Computed values

Task: estimate the r2SCAN+rVV10 result for AuP (P21/c, monoclinic).
Answer: net magnetic moment per formula unit 0.00 μB

Q: What does DFT (r2SCAN) give for BeCo2O4 (Fd-3m, cubic)?
A: The net magnetic moment per formula unit is 0.00 μB.

Task: estimate the WC result for ErAl2 (Fd-3m) (remark: other calculations of this phase find no net moment).
Answer: net magnetic moment per formula unit 2.43 μB

Task: estimate the r2SCAN+rVV10 result for Mg(ClO4)2·2H2O (C2/m, monoclinic).
Answer: net magnetic moment per formula unit 0.00 μB

Q: What does HSE06+D3 give for caesium germanium bromide (CsGeBr3) (P212121, orthorhombic)?
A: The net magnetic moment per formula unit is 0.00 μB.

Task: estimate the r2SCAN+rVV10 result for Pb2TiO4 (Fmm2, orthorhombic).
Answer: net magnetic moment per formula unit 0.00 μB

Q: What does r2SCAN+rVV10 give for CoVSe4 (Pmn21, orthorhombic)?
A: The net magnetic moment per formula unit is 0.4 μB.

Q: What does DFT (r2SCAN) give for Am3TaO6Cl3 (P63/m, hexagonal)?
A: The net magnetic moment per formula unit is 17.00 μB.